- BaAl2Te4 (space group P4/nbm), Ni on Al's site, site 2c at 0.75 0.25 0: r²SCAN+rVV10 with HSE06 band edges zero phonon line (electron capture at charge 0) 1.20 eV, relaxation energy (electron capture at charge 0) 0.34 eV, mean phonon energy (electron capture at charge 0) 15 meV, lower bound on the Huang Rhys factor (electron capture at charge 0) 23.2, classical barrier to nonradiative capture (electron capture at charge 0) 0.55 eV, emission peak if radiative (electron capture at charge 0) 0.86 eV
- monoclinic LaTaO4 (space group P21/c), Ta vacancy: r²SCAN with HSE06 band edges (remark: further charges may be stable) zero phonon line (electron capture at charge -1) 2.81 eV
- Ba3(AsO4)2 (space group R-3m), N on O's site, site 18h at 0.16 0.84 0.57: r²SCAN with HSE06 band edges zero phonon line (electron capture at charge 0) 3.46 eV, mean phonon energy (electron capture at charge 0) 54 meV, emission peak if radiative (electron capture at charge 0) 2.36 eV
- vacancy-ordered double perovskite cesium hexaiodotellurate(IV), iodine-site vacancy: r²SCAN+rVV10 with HSE06 band edges zero phonon line (electron capture at charge +1) 0.92 eV, relaxation energy (electron capture at charge +1) 0.65 eV, mean phonon energy (electron capture at charge +1) 18 meV, lower bound on the Huang Rhys factor (electron capture at charge +1) 36.6, classical barrier to nonradiative capture (electron capture at charge +1) 0.03 eV